DFT results

| compound | symmetry | method | result |
|---|---|---|---|
| Tl2MnF5·H2O | Cmcm | r²SCAN+U+rVV10 | RMS atomic displacement (F, a axis, 298 K) 0.168 Å; rms displacement of F along the b axis at 298 K 0.164 Å; root mean square atomic displacement (F, ∥ c, 298 K) 0.138 Å |
| Sn2CuSr | Cmcm, no. 63 | r2SCAN meta-GGA | RMS atomic displacement (Sn, a axis, 298 K) 0.130 Å; rms displacement of Sn along the b axis at 298 K 0.092 Å; root mean square atomic displacement (Sn, ∥ c, 298 K) 0.088 Å |